## MgS in R3m, electrons
r²SCAN + spin-orbit coupling results
largest ratio of power factor to scattering time at 600 K: 13 ×10¹⁰ W/(m K² s)
largest ratio of power factor to scattering time at 900 K: 23 ×10¹⁰ W/(m K² s)

## TiCaO3 in Cmcm, p-type transport
HSE06 + spin-orbit coupling results
largest ratio of power factor to scattering time at 300 K: 11 ×10¹⁰ W/(m K² s)
largest ratio of power factor to scattering time at 600 K: 28 ×10¹⁰ W/(m K² s)
largest ratio of power factor to scattering time at 900 K: 46 ×10¹⁰ W/(m K² s)

## Ta2MgO6 in Pbcn, n-type conduction
HSE06 + spin-orbit coupling results
largest ratio of power factor to scattering time at 300 K: 14 ×10¹⁰ W/(m K² s)
largest ratio of power factor to scattering time at 600 K: 22 ×10¹⁰ W/(m K² s)
largest ratio of power factor to scattering time at 900 K: 23 ×10¹⁰ W/(m K² s)

## Mg4SrBa3F16 in Cm, n-type conduction
HSE06 + spin-orbit coupling results
largest ratio of power factor to scattering time at 300 K: 3.1 ×10¹⁰ W/(m K² s)
largest ratio of power factor to scattering time at 600 K: 8.4 ×10¹⁰ W/(m K² s)
largest ratio of power factor to scattering time at 900 K: 15 ×10¹⁰ W/(m K² s)

## KAs4O6(N3) in P6/mmm, electrons
HSE06 + spin-orbit coupling results
maximum power factor per unit relaxation time (PF/τ) for Seebeck magnitudes ≥ 100 μV/K at 300 K: 3.2 ×10¹⁰ W/(m K² s)

## BaPtTeO6 in P312, holes
HSE06 + spin-orbit coupling results
remark: The holes are so heavy that they may hop rather than move in bands, which the calculation assumes
largest ratio of power factor to scattering time at 300 K: 7.3 ×10¹⁰ W/(m K² s)
largest ratio of power factor to scattering time at 600 K: 12 ×10¹⁰ W/(m K² s)
largest ratio of power factor to scattering time at 900 K: 13 ×10¹⁰ W/(m K² s)

## stannite SnCdAg2S4, p-type transport
r²SCAN + spin-orbit coupling results
remark: The undoped crystal's own electrons and holes change the coefficient by 10 μV/K or more up to 10¹⁸ per cm³ at 600 K and up to 10¹⁹ at 900 K, and the second set's often at heavier doping and lower temperature too. Those values, of which some even have their sign reversed, hang on the gap, and on giving electrons and holes the same relaxation time. r2SCAN usually makes a gap too narrow. HSE06 gives these bands a gap of 1.31 eV
maximum power factor per unit relaxation time (PF/τ) for Seebeck magnitudes ≥ 100 μV/K at 300 K: 11 ×10¹⁰ W/(m K² s)

## SrN2O6 in Pa-3, p-type transport
r²SCAN + spin-orbit coupling results
remark: The holes are so heavy that they may hop rather than move in bands, which the calculation assumes
largest ratio of power factor to scattering time at 300 K: 8.6 ×10¹⁰ W/(m K² s)
largest ratio of power factor to scattering time at 600 K: 7.7 ×10¹⁰ W/(m K² s)
largest ratio of power factor to scattering time at 900 K: 7.1 ×10¹⁰ W/(m K² s)

## HfTiO4 in P-1, holes
HSE06 + spin-orbit coupling results
largest ratio of power factor to scattering time at 300 K: 16 ×10¹⁰ W/(m K² s)
largest ratio of power factor to scattering time at 600 K: 39 ×10¹⁰ W/(m K² s)
largest ratio of power factor to scattering time at 900 K: 52 ×10¹⁰ W/(m K² s)

## HfNbP3O12 in R3c, n-type conduction
HSE06 + spin-orbit coupling results
largest ratio of power factor to scattering time at 300 K: 12 ×10¹⁰ W/(m K² s)
largest ratio of power factor to scattering time at 600 K: 11 ×10¹⁰ W/(m K² s)
largest ratio of power factor to scattering time at 900 K: 9.1 ×10¹⁰ W/(m K² s)

## S in P3_221, n-type conduction
r²SCAN + spin-orbit coupling results
largest ratio of power factor to scattering time at 300 K: 13 ×10¹⁰ W/(m K² s)
largest ratio of power factor to scattering time at 600 K: 26 ×10¹⁰ W/(m K² s)
largest ratio of power factor to scattering time at 900 K: 37 ×10¹⁰ W/(m K² s)

## ZnMg3O4 in R-3m, p-type transport
HSE06 + spin-orbit coupling results
largest ratio of power factor to scattering time at 300 K: 13 ×10¹⁰ W/(m K² s)
largest ratio of power factor to scattering time at 600 K: 34 ×10¹⁰ W/(m K² s)
largest ratio of power factor to scattering time at 900 K: 53 ×10¹⁰ W/(m K² s)